Simulation summary

tetragonal Y₂CdGe₂ (P4/mbm); r2SCAN+SOC (remark: The undoped crystal's own electrons and holes change the coefficient by 10 μV/K or more up to 10²¹ per cm³ at 300 K, up to 10²¹ at 600 K and up to 10²¹ at 900 K, and the second set's often at heavier doping and lower temperature too. Those values, of which some even have their sign reversed, hang on the overlap, and on giving electrons and holes the same relaxation time. r2SCAN can close a real gap. HSE06 gives these bands no gap); 300 K conductivity-to-relaxation-time ratio (undoped) 170 ×10¹⁸ per Ω m s; 600 K conductivity-to-relaxation-time ratio (undoped) 170 ×10¹⁸ per Ω m s; 900 K conductivity-to-relaxation-time ratio (undoped) 170 ×10¹⁸ per Ω m s
orthorhombic Y₃RhIr₂ZnSn₂ (Amm2); DFT-r2SCAN; wavelength of the reflectance dip 580 nm; minimum reflectance of the dip 44 %
orthorhombic LaTe₂ (Pma2), conduction electrons; r2SCAN+SOC (remark: The undoped crystal's own electrons and holes change the coefficient by 10 μV/K or more up to 10²⁰ per cm³ at 300 K, up to 10²⁰ at 600 K and up to 10²¹ at 900 K, and the second set's often at heavier doping and lower temperature too. Those values, of which some even have their sign reversed, hang on the overlap, and on giving electrons and holes the same relaxation time. r2SCAN can close a real gap. HSE06 gives these bands no gap); maximum PF/τ at room temperature 9.7 ×10¹⁰ W/(m K² s); maximum PF/τ at 600 K 20 ×10¹⁰ W/(m K² s); maximum PF/τ at 900 K 25 ×10¹⁰ W/(m K² s)
orthorhombic Ba₄Ag (Fdd2); DFT-r2SCAN; site-resolved magnetic moment (Ag) 0.06 μ_B
orthorhombic SrMg₇Al₅ (Imm2); DFT-r2SCAN; imaginary dielectric function ε_2 (interband only) at 3 eV 8.0; imaginary dielectric function ε_2 (interband only) at 5 eV 1.8
SrY4Se5 (R-3m), +0.75% shear strain between [0001] and [1-100]; DFT-r2SCAN; mean nearest-neighbour distance 2.891 Å; shortest center-to-vertex distance in the Sr coordination polyhedron 3.048 Å; largest Sr–ligand distance in the first coordination shell 3.069 Å
AgZnGeTe3 (P21/c); DFT-r2SCAN; shear modulus 12 GPa; modulus of elasticity in tension 32 GPa
Cs2Ru(NO)Cl5·2H2O (P21/c), 99Ru Mössbauer spectrum; DFT-r2SCAN; Ru isomer shift δ (vs. Ru metal) -0.30 mm/s; Ru Mössbauer quadrupole coupling constant e²qQ 0.56 mm/s; V_zz(Ru) 7.29 ×10²¹ V/m²; asymmetry parameter of the electric field gradient at Ru 0.04
monoclinic Na₂(O₂)Cl (C2/m); DFT-r2SCAN; avg. Bader charge (Na) 0.89 e; avg. Bader charge (Cl) -0.86 e; avg. Bader charge (O) -0.46 e
monoclinic AgAuTeS₃ (P2₁/m); DFT-r2SCAN; square root of the a-axis mean-square displacement of Te at 298 K 0.122 Å; root mean square displacement (RMSD) of Te along the crystallographic b axis at 298 K 0.117 Å; square root of the c-axis mean-square displacement (MSD) of Te at 298 K 0.106 Å; square root of the a-axis mean-square displacement of S at 298 K 0.130 Å; root mean square displacement (RMSD) of S along the crystallographic b axis at 298 K 0.105 Å; square root of the c-axis mean-square displacement (MSD) of S at 298 K 0.104 Å
PtS (P42/mmc), temperature: 300; DFT-r2SCAN; max. principal κ_L (300 K, BTE, r2SCAN) 75.79 W/m·K; Tr(κ_L)/3 of the isotopically pure material at room temperature (BTE, r2SCAN functional) 78.63 W/m·K; r2SCAN BTE 4ph share of heat-carrying phonon scattering at room temperature 9.1 %; phonon MFP at 50% of cumulative κ_L at room temperature from the Boltzmann transport equation with r2SCAN 185.8 nm; lattice thermal conductivity κ_a at room temperature from r2SCAN BTE calculations 75.79 W/m·K; κ_L along b at room temperature (r2SCAN, phonon BTE) 75.79 W/m·K
tetragonal Fe₂CoGaN (P4/mmm); r2SCAN+SOC; Co orbital moment for magnetization along the c axis 0.069 μ_B; Ga orbital moment for magnetization along the c axis -0.001 μ_B; N orbital moment for magnetization along the c axis 0.002 μ_B
MnPd5S (P4/mmm); DFT-r2SCAN; bulk modulus B_0 156 GPa
tetragonal UPSe (P4/nmm); DFT-r2SCAN; shear modulus 47.3 GPa; modulus of elasticity in tension 120 GPa; Poisson's ratio ν 0.27; calculated density 8.85 g/cm3; incompressibility K 85.2 GPa; universal anisotropy index (5G_V/G_R + K_V/K_R − 6) 0.30
orthorhombic TiFe₃ (Cmcm); DFT-r2SCAN; V_zz(Ti) -0.40 ×10²¹ V/m²; asymmetry parameter of the electric field gradient at Ti 0.20; magnitude of the Ti quadrupole coupling constant 2.38 MHz; highest nuclear quadrupole resonance frequency of titanium 0.508 MHz
tetragonal NiPd₄Cu₅ (P4/mmm); DFT-r2SCAN; ρλ product along the least favorable axis 13.7 ×10⁻¹⁶ Ω m²; transport spin polarization 33 %
rhombohedral ordered Zr₀.₇₅Ti₀.₂₅Te₂ (R3̄m); SCAN+rVV10; calculated band gap 0.00 eV
monoclinic YMoN₃ (P2₁/m), positive charge carriers (holes); r2SCAN+SOC; thermoelectric power at 900 K and a carrier density of 1e+18 cm⁻³ 773 uV/K; thermoelectric power at 900 K and a carrier density of 1e+19 cm⁻³ 576 uV/K; thermoelectric power at 900 K and a carrier density of 1e+20 cm⁻³ 378 uV/K; thermoelectric power at 900 K and a carrier density of 1e+21 cm⁻³ 188 uV/K
hexagonal Sc₂Mn₃Ge(101̄0) slab (P6₃/mmc), 4.2 Å film; PBEsol+DMFT; largest lasting magnetic moment of any d shell in the paramagnetic regime 3.425 μ_B; max. d-shell μ_inst 3.578 μ_B
orthorhombic BiScTe₃ (Fddd); r2SCAN+rVV10; calculated density 6.26 g/cm3; formation energy ΔE_cp relative to the most competing phases 39 meV atom⁻¹; cohesive energy per atom 3.67 eV/atom
hexagonal GdCuIn (P6̄2m); DFT-r2SCAN (remark: doubtful: it relaxed to a cell whose proportions differ from the given one's by over 8%; without LO-TO splitting); ω_max(Γ) 175 cm^-1
orthorhombic CaMgV₄O₁₀ (Amm2); Hartree-Fock; max. atomic spin moment m_s 0.863 μ_B
monoclinic Sr₃MoO₆ (P2₁/c); DFT-r2SCAN; electronic dielectric constant 4.20; ionic dielectric constant 19.9; real part of the refractive index 2.05; birefringence Δn 0.033; electronic zero-frequency reflectivity R(0) 0.119; high-frequency polarizability α_∞ 18.1 Å³ per formula unit
hexagonal SrHgPb (P6₃mc); DFT-r2SCAN; calculated E_g (with SOC) 0.00 eV
MgLu2SiO6 (I4/m); DFT-PBEsol; lowest zone-center optical phonon frequency (negative if imaginary) -200.8 cm^-1; mean high-frequency relative permittivity 4.342; n_avg (long-wavelength limit, mean over directions) 2.084; birefringence (n_e − n_o) 0.107
tetragonal NbRhPd₂ (I4/mmm); DFT-r2SCAN; V_zz(Nb) -2.92 ×10²¹ V/m²; asymmetry parameter of the electric field gradient at Nb 0.00; magnitude of the Nb quadrupole coupling constant 22.6 MHz; highest nuclear quadrupole resonance frequency of niobium 3.77 MHz; V_zz(Rh) -14.2 ×10²¹ V/m²; asymmetry parameter of the electric field gradient at Rh 0.00
cubic Ti₃Te (Pm3̄n); HSE12s; calculated band gap 0.00 eV
cubic Ti₆PtSn (Pm3̄); DFT (LDA); mean density of states in a window of roughly ±0.2 eV centred on E_F 1.152 states/eV per atom
monoclinic KSn(CO₃)(PO₄) (P2₁); DFT-r2SCAN; avg. Bader charge (K) 0.91 e; avg. Bader charge (Sn) 2.69 e; avg. Bader charge (C) 2.31 e; avg. Bader charge (P) 3.91 e; avg. Bader charge (O) -1.40 e
Tl3CeBr2Cl6 (P2/m); r2SCAN+rVV10; calculated band gap 0.25 eV
BaBiS2F (P4/nmm); HSE06+D3; calculated band gap 1.27 eV
Mg5Zr4 (I4/mmm); DFT-r2SCAN; shear modulus 35.2 GPa; modulus of elasticity in tension 88.6 GPa; Poisson's ratio ν 0.26; calculated density 3.94 g/cm3; incompressibility K 61.0 GPa; universal anisotropy index (5G_V/G_R + K_V/K_R − 6) 2.2